| compound | symmetry | theory | result |
|---|---|---|---|
| Mg4NiCu3 | P4/mmm | r²SCAN | principal component of the electric field gradient at the magnesium site -0.19 ×10²¹ V/m²; quadrupole asymmetry parameter for magnesium 0.88; magnitude of the Mg quadrupole coupling constant 0.905 MHz; highest zero-field quadrupole resonance frequency of the Mg nuclei 0.244 MHz; principal component of the electric field gradient at the nickel site -0.45 ×10²¹ V/m²; quadrupole asymmetry parameter for nickel 0.00 |
| NaLiZn2F6 (sodium lithium zinc fluoride) | C2/c | r²SCAN | principal component of the electric field gradient at the sodium site 0.83 ×10²¹ V/m²; quadrupole asymmetry parameter for sodium 0.54; magnitude of the Na quadrupole coupling constant 2.08 MHz; highest zero-field quadrupole resonance frequency of the Na nuclei 1.09 MHz; principal component of the electric field gradient at the lithium site -0.10 ×10²¹ V/m²; quadrupole asymmetry parameter for lithium 0.74 |